formula, space group, experiment, functional, remark, result
Ba2ZnBiP, "P2_1/m, #11", -, r²SCAN+rVV10, -, energy above hull 5 meV/atom; cohesive energy 3.47 eV/atom; density 5.58 g/cm³; formation energy with spin-orbit coupling -1.016 eV/atom
Fr2CuCr4O14·2H2O, P-1, -, r²SCAN+U, -, energy above hull 0.0 meV/atom; density 3.98 g/cm³; formation energy with spin-orbit coupling -1.572 eV/atom
Nb3SBrCl6, "P3m1, #156", -, r²SCAN+rVV10, -, energy above hull 0.0 meV/atom; cohesive energy 4.57 eV/atom; density 4.04 g/cm³
C11H7ClO3, "P-1, #2", -, r²SCAN+rVV10, -, energy above hull 288 meV/atom; cohesive energy 5.28 eV/atom; density 1.68 g/cm³
LiClO4·3H2O, "P6_3mc, #186", density = 1.89 g/cm³, r²SCAN+rVV10, -, energy above hull 9 meV/atom; cohesive energy 3.40 eV/atom; density 2.05 g/cm³
Tl2UPuBr8, "P2/m, #10", -, r²SCAN+U, -, energy above hull 77 meV/atom; density 5.32 g/cm³
C12H9Cl2NO4, "P-1, #2", -, r²SCAN+rVV10, -, energy above hull 289 meV/atom; cohesive energy 5.03 eV/atom; density 1.71 g/cm³
La2SnTe4, C2/m, -, r²SCAN+rVV10, -, energy above hull 126 meV/atom; cohesive energy 4.44 eV/atom; density 5.57 g/cm³; formation energy with spin-orbit coupling -1.293 eV/atom
Sr3OsN3, "P6_3/m, #176", -, DFT (r2SCAN), -, energy above hull 0.0 meV/atom; cohesive energy 4.72 eV/atom; density 5.92 g/cm³; formation energy with spin-orbit coupling -0.731 eV/atom
LaHICl, P63mc, -, r²SCAN+rVV10, -, energy above hull 3 meV/atom; cohesive energy 4.17 eV/atom; density 4.79 g/cm³; formation energy with spin-orbit coupling -1.832 eV/atom
Rb3BaPu2O9, Cm, -, r²SCAN+U, -, energy above hull 71 meV/atom; density 6.39 g/cm³
Rb2VCl5F, "I4mm, #107", -, r²SCAN+U+rVV10, -, energy above hull 4 meV/atom; density 3.03 g/cm³
In2S3, "Cm, #8", "In2S3 (I41/amd): cohesive energy = 3.45 eV per atom (heats of formation); In2S3 (β, I41/amd): density = 4.61 g/cm³", r²SCAN+rVV10, -, energy above hull 27 meV/atom; cohesive energy 3.65 eV/atom; density 4.76 g/cm³
Ba2N2Te, "C2/m, #12", -, r²SCAN+rVV10, -, energy above hull 60 meV/atom; cohesive energy 4.55 eV/atom; density 5.18 g/cm³; formation energy with spin-orbit coupling -1.238 eV/atom
TlAlThS4, P21/m, -, r²SCAN+rVV10, -, energy above hull 68 meV/atom; cohesive energy 5.06 eV/atom; density 5.54 g/cm³; formation energy with spin-orbit coupling -1.502 eV/atom
Cs2Nd2US6, "C2/m, #12", -, r²SCAN+rVV10, 4f levels left out, energy above hull 18 meV/atom; density 4.52 g/cm³; net moment without 4f moments 0.00 μB per formula unit